First-principles data

* Ni2Te3O8 (C2/c): r²SCAN+U and PBEsol+U frequency of the strongest IR mode 494 cm^-1, integrated molar absorption coefficient of the strongest IR band 1275 km/mol, total infrared intensity 9429 km/mol, highest polar LO phonon frequency 758 cm^-1
* orthorhombic BaAg2SiS4 (I222): DFT-r2SCAN frequency of the strongest IR mode 501 cm^-1, integrated molar absorption coefficient of the strongest IR band 628 km/mol, total infrared intensity 2602 km/mol, highest polar LO phonon frequency 536 cm^-1
* La3AsO3 (C2/m): DFT-r2SCAN frequency of the strongest IR mode 331 cm^-1, integrated molar absorption coefficient of the strongest IR band 1198 km/mol, total infrared intensity 7443 km/mol, highest polar LO phonon frequency 547 cm^-1
* monoclinic NiP2O7 (P21): r²SCAN+U frequency of the strongest IR mode 972 cm^-1, integrated molar absorption coefficient of the strongest IR band 2805 km/mol, total infrared intensity 14096 km/mol, highest polar LO phonon frequency 1192 cm^-1
* rhombohedral AgFe3(SO4)2(OH)6 (R-3m): r²SCAN+U and HSE06 frequency of the strongest IR mode 3525 cm^-1, integrated molar absorption coefficient of the strongest IR band 4970 km/mol, total infrared intensity 22784 km/mol, highest polar LO phonon frequency 3588 cm^-1
* monoclinic GdBiO3 (Cm): r²SCAN and HSE06 frequency of the strongest IR mode 353 cm^-1, integrated molar absorption coefficient of the strongest IR band 820 km/mol, total infrared intensity 4066 km/mol, highest polar LO phonon frequency 632 cm^-1
* tetragonal Cd5OS4 (I-4m2): DFT-r2SCAN frequency of the strongest IR mode 233 cm^-1, integrated molar absorption coefficient of the strongest IR band 1551 km/mol, total infrared intensity 3560 km/mol, highest polar LO phonon frequency 395 cm^-1
* monoclinic La2AlCrO6 (C2/m): r²SCAN+U and HSE06 frequency of the strongest IR mode 397 cm^-1, integrated molar absorption coefficient of the strongest IR band 1256 km/mol, total infrared intensity 9648 km/mol, highest polar LO phonon frequency 736 cm^-1
* ZnMoO4 (P21/c): DFT-r2SCAN frequency of the strongest IR mode 847 cm^-1, integrated molar absorption coefficient of the strongest IR band 907 km/mol, total infrared intensity 4270 km/mol, highest polar LO phonon frequency 971 cm^-1
* monoclinic IrSbP (P21/c): DFT-r2SCAN frequency of the strongest IR mode 324 cm^-1, integrated molar absorption coefficient of the strongest IR band 250 km/mol, total infrared intensity 1285 km/mol, highest polar LO phonon frequency 429 cm^-1
* As2S5 (Fdd2): r²SCAN+rVV10 and r²SCAN frequency of the strongest IR mode 334 cm^-1, integrated molar absorption coefficient of the strongest IR band 457 km/mol, total infrared intensity 1056 km/mol, highest polar LO phonon frequency 507 cm^-1
* ZrTaVO6 (P42nm): r²SCAN+U and HSE06 frequency of the strongest IR mode 521 cm^-1, integrated molar absorption coefficient of the strongest IR band 2045 km/mol, total infrared intensity 13807 km/mol, highest polar LO phonon frequency 804 cm^-1